crystal & space group & case & method & remark & result & lab value \\
\hline
wurtz-stannite Ag$_{2}$CdSiS$_{4}$ & - & N-on-S substitution, site 2a at 0 0.39 0.87, in the growth that favours it most & r2SCAN with HSE06 band edges & - & defect formation enthalpy with the Fermi energy at midgap 2.49 eV & - \\
LiSbO$_{2}$ & C2/c, No. 15 & - & vdW-DF2 & - & volume 17.2 Å³/atom & - \\
MgZn$_{3}$S$_{4}$ & P$\bar{4}$3m, No. 215 & neutral Zn vacancy, Zn-rich & r2SCAN & - & change in net magnetic moment 0.0 Bohr magnetons & - \\
CuGaSnSe4 & I-4 & - & r2SCAN+rVV10 & - & specific isochoric heat capacity c$_{v}$ at T = 298 K 0.292 J/(g K) & - \\
NH$_{5}$VSe$_{2}$O$_{7}$ & P2$_{1}$/m, No. 11 & - & r2SCAN+U shifted to the HSE06 gap & - & photon energy hν at the 1 per micron onset of direct absorption 5.06 eV; calculated absorption onset relative to the band gap 1.51 eV; direct contribution to the absorption coefficient at 589 nm 0.00 per μm; ideal PCE at 0.5 μm absorber thickness (direct transitions only) 0.1 % & - \\
Ta$_{7}$Pd & Pm$\bar{3}$, No. 200 & - & PBEsol & - & volume 17.5 Å³/atom & - \\
Cu$_{2}$AuAl & P4/mmm, No. 123 & - & r2SCAN & - & volume-normalized absorption cross section of a small nanosphere in water (400–700 nm) 22 μm²/μm³; volume-normalized absorption cross section of a small nanosphere in water (700–1350 nm) 2.0 μm²/μm³ & - \\
TiRhAs & F-43m & - & r2SCAN & - & mean polar LO phonon energy 38 meV & - \\
GdCuO$_{2}$ & P6$_{3}$/mmc, No. 194 & (Cu_Gd + Gd_Cu) defect complex, charge: 0 & r2SCAN & ends as another defect, in which an exchanged atom lies far from the site that it was given & formation energy of a pair of neighbouring anti-site defects 2.84 eV & - \\
shannonite (Pb$_{2}$O(CO$_{3}$)) & - & - & r2SCAN & - & principal EFG component V$_{zz}$ at the C site 2.93 ×10²¹ V/m²; EFG asymmetry parameter η at the C site 0.13 & - \\
AgCd$_{2}$GaSe$_{2}$S$_{2}$ & Pm, No. 6 & - & r2SCAN+rVV10 & - & principal EFG component V$_{zz}$ at the Ag site 8.47 ×10²¹ V/m²; EFG asymmetry parameter η at the Ag site 0.70; principal EFG component V$_{zz}$ at the Ga site -5.67 ×10²¹ V/m²; EFG asymmetry parameter η at the Ga site 0.36; absolute value of the nuclear quadrupole coupling constant of gallium 23.5 MHz; max. NQR freq. (Ga) 12.0 MHz & - \\
Zr2Mn3Ge & P63/mmc & - & r2SCAN & - & DOS at the Fermi level 0.55 per eV per atom & - \\
Ca3PbF2 & Cmcm & - & r2SCAN & - & calculated direct band gap with SOC 0.96 eV & - \\
1L GeS contacted by CoSi$_{2}$(111) & - & - & r2SCAN+rVV10 & the sheet didn't stay whole & work per unit area to rigidly separate the interface 1.237 J m⁻²; interfacial spacing 2.227 angstrom; WF of the contact 5.259 eV; ΔE$_{vac}$ on adding the sheet -0.860 eV & - \\
α-quartz GeO2 & P3121 & F on O's site & r2SCAN with HSE06 band edges & - & (-/+) transition level above the valence band 4.07 eV; (-/+) transition level below the conduction band 1.39 eV & - \\
La4Pd3Ga & Pmm2 & (001) surface, ending in La over Pd & r2SCAN & - & WF 2.71 eV & - \\
Fm-3m Ag(100) on Fm-3m BaO(100) & - & - & r2SCAN+rVV10 & - & smallest cross-interface atomic separation 2.80 angstrom; dipole potential step across the interface 1.99 eV & - \\
BS2 & P21/c & Br on S's site, site 4e at 0.24 0.03 0.27, in the growth that favours it most & r2SCAN+rVV10 with HSE06 band edges & - & defect formation enthalpy with the Fermi energy at midgap 2.52 eV & - \\
RbNdP$_{4}$O$_{12}$ & C2/c, No. 15 & - & r2SCAN & - & electron effective mass m$_{e}$* along the b direction 0.50 m₀; effective electron mass at 17° to the [10$\bar{1}$] direction 0.53 m₀; electron effective mass along [101] 0.57 m₀ & - \\
B$_{6}$P & R$\bar{3}$m, No. 166 & on the r2SCAN structure & G0W0 from r2SCAN & - & calculated band gap 3.36 eV & band gap = 3.3 eV (boron carbide type, 300 K, indirect, E perpendicular to c, optical absorption) \\
CsYbCoS$_{3}$ & Cmcm, No. 63 & - & r2SCAN+rVV10 & - & Bader volume averaged over Cs sites 36.1 Å3; Bader volume averaged over Yb sites 14.1 Å3; Bader volume averaged over Co sites 12.5 Å3; Bader volume averaged over S sites 30.6 Å3 & - \\
LiAlSi2O6 & C2/c & - & r2SCAN & - & G 85.4 GPa; tensile modulus 215 GPa; Poisson's ratio σ 0.26; crystallographic density D$_{x}$ 3.17 g/cm³; inverse volume compressibility 146 GPa; universal anisotropy factor A$_{U}$ 0.38 & shear modulus = 72 GPa (spodumene, single crystal, 298 K, isotropic aggregate value), Poisson's ratio = 0.26 (spodumene, isotropic Voigt-Reuss-Hill average from single-crystal elastic constants), density = 3.15 g/cm³ (low spodumene, monoclinic, 293 K), bulk modulus = 117 GPa (spodumene, Reuss average from single-crystal elastic constants); LiAlSi2O6 (keatite type, P41212): Young's modulus = 118 GPa (ceramic) \\
Sr$_{2}$RhPt$_{3}$Sn$_{4}$ & P$\bar{4}$m2, No. 115 & - & r2SCAN & - & crystallographic density D$_{x}$ 9.73 g/cm³ & - \\
PbHoCuSe$_{3}$ & Pnma, No. 62 & - & r2SCAN & - & average self-force constant of Pb 33 N/m; average self-force constant of Ho 111 N/m; average self-force constant of Cu 55 N/m; average self-force constant of Se 92 N/m & - \\